[r2SCAN+rVV10 shifted to the HSE06 gap] CsTaSBr4 [C2, No. 5]: static index of refraction (electronic only) = 2.08, high-frequency dielectric constant = 4.32, index of refraction at 589 nm = 2.18, long-wavelength birefringence = 0.099, birefringence at 589 nm = 0.119, Abbe value = 13
[r²SCAN] Be5PtTe6 [P4_2/mmc, No. 131], temperature: 300: Γ_4ph/Γ_total of heat-carrying phonons at room temperature (r2SCAN, BTE) = 7.1 %, phonon mean free path at 50% cumulative lattice thermal conductivity at room temperature (BTE, r2SCAN) = 96.2 nm
[r2SCAN+rVV10] Ti8Fe2ZnCd [I4/mmm], -0.75% uniaxial strain along [001]: mean atomic volume = 15.4 Å³/atom
[r²SCAN] Hf3Cu4Sn4 (100) surface [Cm, No. 8]: surface energy = 1.38 J/m2
[r²SCAN] TmRu2Ge2 [I4/mmm]: color coordinate L* = 72, CIELAB red-green coordinate a* = 2, yellowness (b*) = 3, chroma in the CIE L*a*b* colour space = 4
[r²SCAN] CoGaGe [P4/nmm, No. 129]: real part of the dielectric function at 633 nm = 11, absorptive part ε2 of the complex permittivity for 633 nm light = 14
[r2SCAN+U] BaMnP2O7 [P2_1/c, No. 14]: square root of the per-axis mean-square displacement (MSD) of Ba at 0 K = 0.038 Å, square root of the per-axis mean-square displacement (MSD) of Mn at 0 K = 0.046 Å, square root of the per-axis mean-square displacement (MSD) of P at 0 K = 0.042 Å, square root of the per-axis mean-square displacement (MSD) of O at 0 K = 0.062 Å
[r²SCAN] fluorite-type CoSi2 [Fm-3m], dilute Mo solute (remark: it replaces Si; with a chemical potential of -0.25 eV for the replaced atom): impurity solution energy relative to its pure element = 0.48 eV
[r2SCAN+rVV10 with HSE06 band edges] Fm-3m AgCl(100) on Cmc21 Bi2SiO5(100): valence-band offset (AgCl minus Bi2SiO5) = 1.32 eV, conduction-band offset (AgCl minus Bi2SiO5) = -0.0599 eV
[r²SCAN] Zr2Rh [I4/mmm, No. 139]: electron occupation of the 4d subshell per zirconium atom = 3.0, EF-referenced center of mass of the occupied Zr 4d partial DOS = -1.86 eV, electron occupation of the 4d subshell per rhodium atom = 8.3, EF-referenced center of mass of the occupied Rh 4d partial DOS = -3.03 eV
[WC] InGaV2O8 [C2/m]: hole eff. mass (directional harmonic avg.) = 1.886 mₑ
[r2SCAN with HSE06 band edges] Mg3BN3 [P63/mmc], Si on B's site, in the growth that favours it most: midgap formation energy = 3.28 eV
[r²SCAN] MgRh3O6 [P2/m]: mean atomic volume = 10.9 Å³/atom
[r²SCAN] Ca3Ti2O7 [Pbcn, No. 60]: titanium electric field gradient (Vzz) = -1.57 ×10²¹ V/m², electric field gradient asymmetry η at the titanium nucleus = 0.66, absolute value of eQV_zz/h at the titanium nucleus = 9.38 MHz, max. NQR freq. (Ti) = 1.92 MHz
[r²SCAN] HoCd2 [P6/mmm, No. 191]: bare intraband plasma frequency ħω_p = 5.53 eV, smallest principal Drude plasma energy ħω_p = 4.84 eV, lowest plasmon frequency = 7.52 eV, plasmonic quality factor −ε1/ε2 at 633 nm = 0.63, solar-weighted absorptance of an optically thick sample = 41 %, visible transmittance T_vis at a film thickness of 10 nm = 44 %
[r²SCAN] LaZrTaN3 [P2_1/m, No. 11]: 11 component of the elastic stiffness tensor in Voigt notation = 455 GPa, 12 component of the elastic stiffness tensor in Voigt notation = 117 GPa, 13 component of the elastic stiffness tensor in Voigt notation = 129 GPa, 22 component of the elastic stiffness tensor in Voigt notation = 366 GPa, 23 component of the elastic stiffness tensor in Voigt notation = 143 GPa, 33 component of the elastic stiffness tensor in Voigt notation = 423 GPa
[r²SCAN] HP-bismuth trioxide [P31c, No. 159]: frequency of the highest polar LO mode = 612 cm⁻¹
[r2SCAN+rVV10] Tl2Zr8N7 [P-3m1, No. 164]: mean atomic volume = 14.0 Å³/atom
[r²SCAN] TiAu4Al [C2/m, No. 12]: bare intraband plasma frequency ħω_p = 2.65 eV, smallest principal Drude plasma energy ħω_p = 1.77 eV, lowest plasmon frequency = 11.77 eV, solar-weighted absorptance of an optically thick sample = 45 %, visible transmittance T_vis at a film thickness of 10 nm = 19 %, width of the photon-energy range with hyperbolic dispersion = 0.02 eV
[r²SCAN] Nb3CN2 [Immm, No. 71]: theoretical E_gap = 0.00 eV
[r²SCAN] Ni2Ir [C2/m]: μ_0M_s = 0.69 T, DOS spin polarization at EF = -29 %
[r²SCAN] Na2La2PtO6 [C2, No. 5]: energy above hull (E_hull) = 2 meV/atom, cohesive energy of the solid = 5.38 eV per atom, mass per unit volume = 6.88 g/cm³, formation energy E_f calculated with spin–orbit coupling (SOC) = -2.408 eV per atom
[r²SCAN] CaRu2PN [Cmcm, No. 63]: bare intraband plasma frequency ħω_p = 3.91 eV, smallest principal Drude plasma energy ħω_p = 3.03 eV, lowest plasmon frequency = 19.38 eV, solar-weighted absorptance of an optically thick sample = 44 %, visible transmittance T_vis at a film thickness of 10 nm = 21 %, width of the photon-energy range with hyperbolic dispersion = 0.00 eV
[r2SCAN+rVV10] SrRhGe [P4/nmm, No. 129]: germanium electric field gradient (Vzz) = 1.33 ×10²¹ V/m², electric field gradient asymmetry η at the germanium nucleus = 0.00, absolute value of eQV_zz/h at the germanium nucleus = 6.33 MHz, max. NQR freq. (Ge) = 1.05 MHz
[r²SCAN] Zr4FeZn [P4/mcc] (remark: metallic, and in good metals electrons carry most of the heat): Pugh's ratio B/G = 4.28, longitudinal acoustic velocity = 4.38 km s⁻¹, shear wave velocity = 1.85 km s⁻¹, Debye sound velocity vD = 2.09 km s⁻¹, Debye characteristic temperature = 231 K, κph,min = 0.62 W m-1 K-1
[r2SCAN + SOC] Mn2Pt3Cu [Pmmm, No. 47]: Cu orbital magnetic moment (spin quantization axis along c) = 0.009 μB, Cu orbital moment for magnetization along the a axis = 0.002 μB
[r²SCAN] VRuP [P2_1/m, No. 11]: magnetic moment per atom = 0.00 μB per atom
[r2SCAN + SOC] La2HfN2Se2 [I4/mmm, No. 139] (remark: The undoped crystal's own electrons and holes change the coefficient by 10 μV/K or more up to 10¹⁸ per cm³ at 900 K, and the second set's often at heavier doping and lower temperature too. Those values hang on the gap, and on giving electrons and holes the same relaxation time. r2SCAN usually makes a gap too narrow. HSE06 gives these bands a gap of 1.59 eV): undoped electrical conductivity over relaxation time at 600 K = 0.00024 ×10¹⁸ per Ω m s, undoped electrical conductivity over relaxation time at 900 K = 0.012 ×10¹⁸ per Ω m s
[r²SCAN] Ba2Sr3In6 [P-6m2, No. 187]: shortest In–In distance = 2.98 Å, shortest Sr–In bond length = 3.33 Å, shortest Ba–In bond length = 3.77 Å
[PET-OMat-S (machine-learned potential)] D022 vanadium trialuminide, sheared by +4.5% between the [100] and [001] axes: strain energy per atom = 8.875 meV/atom, shear stress = 4.321 GPa
[r²SCAN] CrMn2AlC [P4/mmm, No. 123]: unscreened plasma frequency = 2.64 eV, root mean square (RMS) electron velocity on the Fermi surface = 2.79 ×10⁵ m/s, product of resistivity and mean free path = 21.0 ×10⁻¹⁶ Ω m², min. plasma freq. = 2.57 eV, largest principal plasma frequency = 2.78 eV, resistivity scaling figure of merit ρλ for the best axis = 18.1 ×10⁻¹⁶ Ω m²
[r²SCAN] Sr2NiZn3 [Pmm2]: D(EF) = 0.56 per eV per atom